Simulation summary

Calculations on Y6SnP3S2 (C2/m) with r²SCAN yield an unscreened intraband plasma energy of 3.19 eV, a smallest eigenvalue of the unscreened plasma frequency tensor of 2.82 eV, a ħω of the lowest plasmon of 16.35 eV, a fraction of incident sunlight absorbed by an opaque specimen of 63 %, a daylight transmittance of a 10 nm film of 54 % and a spectral width of the hyperbolic regime of 0.00 eV.
With r²SCAN, we obtain for MgPtZn (P$\bar{6}$2m, No. 189) an unscreened intraband plasma energy of 6.25 eV, a smallest eigenvalue of the unscreened plasma frequency tensor of 5.94 eV, a ħω of the lowest plasmon of 7.64 eV, a localized surface plasmon resonance quality factor −ε$_{1}$/ε$_{2}$ at 633 nm of 1.2, a fraction of incident sunlight absorbed by an opaque specimen of 26 % and a daylight transmittance of a 10 nm film of 30 %.
With r²SCAN, we obtain for La2Mg15Zn2 (R-3m) an unscreened intraband plasma energy of 3.01 eV, a smallest eigenvalue of the unscreened plasma frequency tensor of 2.92 eV, a ħω of the lowest plasmon of 10.72 eV, a localized surface plasmon resonance quality factor −ε$_{1}$/ε$_{2}$ at 633 nm of 0.92, a fraction of incident sunlight absorbed by an opaque specimen of 28 % and a daylight transmittance of a 10 nm film of 21 %.
With r²SCAN, we obtain for AuIn$_{2}$Mg$_{5}$Pd$_{2}$ (P4/mbm, No. 127) an unscreened intraband plasma energy of 6.04 eV, a smallest eigenvalue of the unscreened plasma frequency tensor of 5.96 eV, a ħω of the lowest plasmon of 9.73 eV, a localized surface plasmon resonance quality factor −ε$_{1}$/ε$_{2}$ at 633 nm of 1.9, a fraction of incident sunlight absorbed by an opaque specimen of 16 % and a daylight transmittance of a 10 nm film of 28 %.